Within optB88-vdW, W4TeSe7 (space group Cm) (remark: doubtful: it includes the strain energy of another functional's geometry) is found to have an E_mix (ref. WSe2 and WTe2, both P63/mmc) of 11.12 meV per atom.